With r²SCAN, we obtain for trigonal calcium zinc oxide (Ca$_2$ZnO$_3$) (space group P$\bar{3}$m1, no. 164) (remark: doubtful: two programs disagree under PBEsol) an extraordinary minus ordinary refractive index of -0.041.